First-principles data

Pm-3m TiIr3(111) on top of P-31m PbSb2O6(11-20) was studied in r2SCAN+rVV10, where its shortest distance across equals 1.93 Å and its interface dipole equals 0.0813 eV.